Task: estimate the DFT-r2SCAN result for La4O4Se3 (Amm2, No. 38).
Answer: √⟨u_a²⟩ of La at 298 K 0.079 angstrom, u_rms(La) along b at 298 K 0.071 angstrom, u_rms,∥c(La, 298 K) 0.080 angstrom, √⟨u_a²⟩ of O at 298 K 0.085 angstrom, u_rms(O) along b at 298 K 0.080 angstrom and u_rms,∥c(O, 298 K) 0.097 angstrom

Task: estimate the r2SCAN+rVV10 result for ThP2S6 (P4_2/m, No. 84).
Answer: u_rms,∥c(Th, 298 K) 0.091 angstrom, u_rms of Th perpendicular to c at 298 K 0.121 angstrom, u_rms,∥c(P, 298 K) 0.101 angstrom, u_rms of P perpendicular to c at 298 K 0.125 angstrom, u_rms,∥c(S, 298 K) 0.129 angstrom and u_rms of S perpendicular to c at 298 K 0.147 angstrom

Task: estimate the r2SCAN+rVV10 result for NdRbS2 (R-3m, No. 166).
Answer: u_rms,∥c(Rb, 298 K) 0.111 angstrom, u_rms of Rb perpendicular to c at 298 K 0.131 angstrom, u_rms,∥c(Nd, 298 K) 0.099 angstrom, u_rms of Nd perpendicular to c at 298 K 0.083 angstrom, u_rms,∥c(S, 298 K) 0.098 angstrom and u_rms of S perpendicular to c at 298 K 0.095 angstrom

Q: What does DFT-r2SCAN give for AlAuAg2F6 (C2/m, No. 12)?
A: The √⟨u_a²⟩ of Ag at 298 K is 0.113 angstrom, the u_rms(Ag) along b at 298 K is 0.144 angstrom, the u_rms,∥c(Ag, 298 K) is 0.129 angstrom, the √⟨u_a²⟩ of Au at 298 K is 0.095 angstrom, the u_rms(Au) along b at 298 K is 0.139 angstrom and the u_rms,∥c(Au, 298 K) is 0.103 angstrom.